First-principles data

formula; space group; theory; remark; result
Fr₂MnI₄Cl₂; I4/mmm, No. 139; r2SCAN; another spin order may be lower; net moment per formula unit 3.08 μB
Na₂GeSeCl₂; Pmn2₁, No. 31; r2SCAN+rVV10; -; net magnetic moment 0.00 μB/formula unit
CoGe; P-62m; r2SCAN; -; total spin moment per formula unit 0.00 μB
cesium manganese selenide Cs₂MnSe₂; Ibam, No. 72; TASK; other calculations of this phase find no net moment; magnetic moment 5.0 μB/formula unit
lithium gadolinium thallium nitride LiGd₅Tl₂N₂; P4/mmm, No. 123; r2SCAN; -; total magnetic moment per formula unit 0.00 μB
sodium cadmium nickel fluoride NaCdNiF₆; P-31c, No. 163; PBE+U; -; total magnetic moment 0.00 μB/formula unit
Ba2RuSnO6; Fm-3m; PBE; other calculations of this phase find no net moment; M_tot per f.u. 2.18 Bohr magnetons
Th₂CN; R-3m, No. 166; PBEsol; -; magnetic moment 0.00 μB/formula unit
copper tantalum oxide CuTaO₃; C2/m, No. 12; r2SCAN; -; magnetic moment 0.00 μB per formula unit
Mn-Zn-Cd-In compound MnZnCd₂In₃; C2/m, No. 12; SOGGA; another spin order may be lower; net moment per formula unit 3.49 μB
MnPd6Ag; P4/mmm; r2SCAN; -; net moment 0.00 μB/formula unit
Ca3Fe4Ga4; I-43m; r2SCAN; -; total magnetic moment 0.00 μB/formula unit
neodymium hafnium sulfide NdHf₃S₆; I4₁/amd, No. 141; r2SCAN+rVV10; 4f moments left out; magnetic moment 0.00 μB per formula unit
antiperovskite tetracobalt nitride; -; r2SCAN; -; net magnetic moment 6.80 μB per formula unit
hafnium zirconium vanadium oxide HfZrVO₆; P3m1, No. 156; r2SCAN+rVV10; another spin order may be lower; magnetic moment per formula unit 1.00 μB
titanium molybdenum tin carbide Ti₂Mo₂SnC₃; P6₃/mmc, No. 194; r2SCAN; -; magnetic moment 0.00 μB/formula unit
Zr-Au-Zn compound ZrAu₂Zn; Fm-3m, No. 225; PBE; -; magnetic moment 0.00 μB/formula unit
ScRuGe2; Pbam; r2SCAN; -; net moment 0.00 μB/formula unit
AlSbTe; C2/m, No. 12; r2SCANh; -; magnetic moment 0.00 μB per formula unit
magnesium iodide Mg₂I₃; P-31m, No. 162; r2SCAN+rVV10; -; magnetic moment per formula unit 0.00 μB
Ti5Mn4Ag; P4/mmm; r2SCAN; -; M_tot per f.u. 2.11 Bohr magnetons
iron copper oxide Fe₃CuO; Pm-3m, No. 221; PBEsol+SOC; another spin order may be lower; total magnetic moment 6.80 μB per formula unit
zinc aluminum molybdenum oxide ZnAlMoO₄; R3m, No. 160; r2SCAN; -; magnetic moment 0.00 μB/formula unit
Be2VO3F3; P21; r2SCAN; -; magnetic moment 0.00 μB per formula unit
SrCu₂GeSe₄; Ama2, No. 40; r2SCAN+rVV10; -; magnetic moment 0.00 μB per formula unit
Mg-Co-Al compound Mg₁₆CoAl₁₂; Cm, No. 8; r2SCAN; -; magnetic moment per formula unit 0.00 μB
CuAuTe3; P3m1; r2SCAN+rVV10; -; magnetic moment 0.00 μB per formula unit
NdMoBO₆; P2₁/c, No. 14; r2SCAN+D4; 4f moments left out; total spin moment 0.00 μB/formula unit
iron thorium nitride FeThN₂; P4/mmm, No. 123; r2SCAN; -; M_tot per f.u. 2.70 Bohr magnetons
Cr-W-Pt compound Cr₃W₃Pt₂; R32, No. 155; OFR2; another spin order may be lower; total magnetic moment 3.12 μB per formula unit
zirconium tantalum boride ZrTaB₂; Amm2, No. 38; r2SCAN; -; magnetic moment 0.00 μB/formula unit
HgTaS2; Pbcm; r2SCAN+rVV10; -; total magnetic moment per formula unit 0.00 μB